Computed values

- yttrium zirconium nickel boride (YZrNi₈B₂) in P6/mmm: r2SCAN meta-GGA electric field gradient (EFG) Vzz at yttrium nuclei 5.67 ×10²¹ V/m², quadrupole asymmetry parameter for yttrium 0.00, electric field gradient (EFG) Vzz at zirconium nuclei 5.37 ×10²¹ V/m², quadrupole asymmetry parameter for zirconium 0.00, magnitude of the Zr quadrupole coupling constant 22.9 MHz, maximum zirconium nuclear quadrupole resonance (NQR) frequency 6.86 MHz
- arsenic dioxide (AsO₂) in Pnma, (001) surface, outermost layer 2 O (out of AsO₂), subsurface As, As (out of AsO₂), 2 O, 2 O, AsO₂, As, As and AsO₂: r2SCAN+rVV10 occupied surface-state energy relative to the VBM 0.41 eV, depth of empty surface states below the conduction band minimum 0.23 eV, azimuthally averaged tensile surface stress -0.9 N/m
- cadmium aluminum molybdenum oxide (Cd₄Al₆MoO₁₆) in I-43m, H interstitial (Hᵢ), in the growth limit that most favours this defect: r2SCAN with HSE06 band edges midgap formation energy -0.25 eV
- PtCu₃ intermetallic in P6₃/mmc, (0001) surface, film 10.6 angstroms in thickness: TM (remark: doubtful: it includes the strain energy of another functional's geometry) specific surface energy 1.96 J m-2
- Cu3ScSe3 in R-3: HSE06 hybrid DFT calculated minimum direct energy gap 1.83 eV
- BaAgAuSe2 in Cmme: HSE06 hybrid DFT crystallographic density Dx 7.706 g/cm^3, average nearest-neighbor distance 2.705 Å, cell parameter a 6.154 Å, unit cell dimension b 14.48 Å, unit-cell edge length c 5.803 Å, d_avg (Se site to first-shell neighbours) 2.450 Å
- Pb₂YSbO₆ in C2/m: r2SCAN meta-GGA shear elastic modulus 47.2 GPa, E 127 GPa, Poisson's ratio ν 0.35, crystallographic density Dx 8.35 g/cm^3, bulk modulus of elasticity 139 GPa, universal anisotropic index 2.0
- Pt₂Ga₂Al intermetallic in P-3m1, in the Ni₂Ga₂Al lattice: r2SCAN meta-GGA average DOS within approximately ±0.2 eV of the Fermi level 0.148 states/eV per atom, isotropically averaged Drude plasma energy 6.285 eV, basal-plane Drude plasma energy ħω_p 6.656 eV, Drude plasma frequency for light polarized along c 5.467 eV, orientation-averaged ρλ product 14.74 10⁻¹⁶ Ω m², ρ0λ within the basal plane 13.09 10⁻¹⁶ Ω m²
- BaPb3Ti4O12 in Pmm2: r2SCAN meta-GGA electric field gradient (EFG) Vzz at barium nuclei -2.27 ×10²¹ V/m², quadrupole asymmetry parameter for barium 0.28, magnitude of the Ba quadrupole coupling constant 13.0 MHz, maximum barium nuclear quadrupole resonance (NQR) frequency 6.57 MHz
- ilmenite-type zinc tin trioxide, temperature: 300: DFT (PBEsol) largest principal value of the PBEsol BTE lattice thermal conductivity tensor at 300 K 6.60 W m-1 K-1, PBEsol-BTE mean phonon thermal conductivity at 300 K neglecting phonon-isotope scattering 6.23 W m-1 K-1, 4ph share of the total scattering rate of heat-carrying phonons in a PBEsol phonon BTE calculation at 300 K 14.2 %, mean free path at which the normalised cumulative κph reaches 0.5 at 300 K in PBEsol BTE calculations 42.7 nm, a-axis lattice thermal conductivity at 300 K (BTE, PBEsol) 6.60 W m-1 K-1, lattice thermal conductivity along the b axis at 300 K from the Boltzmann transport equation with PBEsol 6.60 W m-1 K-1
- Al₂TeSe₄ in I4/m, uniaxially strained by -3% along [110], zero transverse strain: SOGGA static dielectric constant 17.8
- barium vanadium nitride (Ba₂VN₃) in Cmce, Si atom occupying a vanadium lattice site (Si_V): r2SCAN with HSE06 band edges (remark: further charges may be stable) zero-phonon transition energy for electron capture by the q = 0 defect 1.73 eV, reorganization energy for electron capture by the q = 0 defect 0.47 eV, mean phonon energy ħω for electron capture at q = 0 57 meV, lower bound on the Huang–Rhys factor S for electron capture in charge state 0 8.2, classical energy barrier to non-radiative electron capture by the defect in charge state 0 0.85 eV, PL band maximum ħω_max for radiative capture of a CBM electron in charge state 0 1.26 eV
- platinum nickel germanide (Pt₂NiGe) in Fmmm: r2SCAN meta-GGA (remark: metallic, and in good metals electrons carry most of the heat) bulk modulus divided by modulus of rigidity 3.44, longitudinal speed of sound 4.36 km/s, shear-wave speed cs 1.99 km/s, Debye-averaged speed of sound 2.25 km/s, characteristic Debye temperature Θ 278 K, theoretical minimum κL 0.80 W m-1 K-1
- Tl2ZnF4 in I4/mmm, +1% biaxial strain in the (001) plane: HSEsol calculated VBM–CBM gap 4.83 eV
- magnesium chromium gallium sulfide (MgCrGaS₄) in Imma, As atom occupying a S lattice site (As_S) (next to 1 Cr, 2 Ga and 1 Mg), substituted fraction x = 1/16: HSE06 hybrid DFT calculated widest DOS gap near the Fermi level EF 0.369 eV, calculated energy of the lowest unoccupied state relative to the highest occupied state 0.000 eV, maximum spin magnetic moment on a single atom 3.070 μB
- Rh₄CuAl₃ intermetallic in Pmmm, neutral Cu on the Rh site (Cu_Rh) (next to 4 Al and 4 Cu), pure-element reservoirs, 32-atom supercell: HSE06 hybrid DFT (remark: doubtful: it includes the strain energy of another functional's geometry) ΔEf 0.86 eV
- Er3CuGeS7 in P63: r2SCAN meta-GGA average vibrational frequency of the erbium atoms 96 cm^-1, average vibrational frequency of the copper atoms 146 cm^-1, average vibrational frequency of the germanium atoms 217 cm^-1, average vibrational frequency of the sulfur atoms 256 cm^-1
- calcium wolframate (CaWO₄) in P2/c: DFT-LDA ΔE relative to I41/a 0.790 meV atom⁻¹
- rhodium platinum antimonide (Rh₂PtSb) in Immm: r2SCAN meta-GGA L* value 82, CIELAB a* (+ red, − green) 2, CIELAB b* 3, chroma in the CIE L*a*b* colour space 3
- copper diphosphide (CuP₂) in P2₁/c: r2SCAN meta-GGA average vibrational frequency of the copper atoms 138 cm^-1, average vibrational frequency of the phosphorus atoms 321 cm^-1
- In2GaAlN4 in Pm: HSE06 hybrid DFT calculated VBM–CBM gap 1.66 eV
- MnNiCuIn intermetallic in F-43m: r2SCAN meta-GGA magnetization 0.88 T, spin polarisation at the Fermi level -21 %
- thallium actinium plutonium oxide (TlAc₂PuO₈) in P2/m: r2SCAN meta-GGA avg. Bader vol. (Tl) 20.1 Å^3, avg. Bader vol. (Ac) 21.5 Å^3, avg. Bader vol. (Pu) 13.1 Å^3, avg. Bader vol. (O) 14.6 Å^3
- C₁₀H₁₁FeN₄O₃S in P-1: r2SCAN+rVV10 minimum carbon–sulfur bond distance d_min 1.73 Å